DFT results

SCAN+rVV10 run on L10 VRh finished: cell volume (Z = 1) = 26.34 Å³
PET-MAD-S 1.6 (machine-learned potential) run on AlBP2 in R3m finished: volume of the conventional unit cell (hexagonal axes, 12 atoms) = 191.0 Å³